Simulation summary

Within DFT (PBEsol), PtRhNiAl3 (P4mm) (-1.2% uniaxial strain along [110]) is found to have a mean density of states in a window of roughly ±0.2 eV centred on EF of 0.337 states/eV per atom. Within PBEsol+DMFT, PtCoNi2Ge2 (P4mm) is found to have a maximum long-time d-shell magnetic moment in the paramagnetic phase of 0.453 Bohr magnetons, a max. d-shell μ_inst of 1.448 Bohr magnetons and a quasiparticle mass renormalization of 1.600. Within HSE06+D3(BJ), VSnS3Se (P3m1) is found to have a mean density of states in a window of roughly ±0.4 eV centred on EF of 0.196 states/eV per atom, a spin polarization ratio near the Fermi energy of 29.18 % and a maximum site-projected spin moment of 1.390 Bohr magnetons. Within r2SCAN+rVV10, Ba6SbS2Br3 (C2/m) is found to have an average volume per atom of 36.1 Å³/atom.